Calculated properties

According to r2SCAN, Y4Ga5Si2 in P2/m has a colour CIELAB (L*) of 76, a colour CIELAB (a*) of 2, a colour CIELAB (b*) of -1 and a colour CIELAB (C*) of 2.

At the r2SCAN level, Ca5AgAl2 in I4/mcm shows a colour CIELAB (L*) of 88, a colour CIELAB (a*) of -2, a colour CIELAB (b*) of 2 and a colour CIELAB (C*) of 3.

According to r2SCAN, Ti2NbTe in P4/mmm has a colour CIELAB (L*) of 77, a colour CIELAB (a*) of -3, a colour CIELAB (b*) of 4 and a colour CIELAB (C*) of 5.

At the r2SCAN level, CuZnGa4 in I4/mcm shows a colour CIELAB (L*) of 91, a colour CIELAB (a*) of 0.00, a colour CIELAB (b*) of -2 and a colour CIELAB (C*) of 2.

At the r2SCAN level, YNi2Ir3 in P6/mmm shows a colour CIELAB (L*) of 85, a colour CIELAB (a*) of 1, a colour CIELAB (b*) of 2 and a colour CIELAB (C*) of 3.

At the r2SCAN level, BaMg10Ag2 in Fmmm shows a colour CIELAB (L*) of 91, a colour CIELAB (a*) of 0.00, a colour CIELAB (b*) of 1 and a colour CIELAB (C*) of 1.

At the r2SCAN level, La2Rh4Sn3Ge in P-4m2 shows a colour CIELAB (L*) of 75, a colour CIELAB (a*) of -3, a colour CIELAB (b*) of 3 and a colour CIELAB (C*) of 5.

According to r2SCAN+rVV10, La6Ge2SiTe3 in C2/m has a colour CIELAB (L*) of 64, a colour CIELAB (a*) of -3, a colour CIELAB (b*) of -5 and a colour CIELAB (C*) of 5.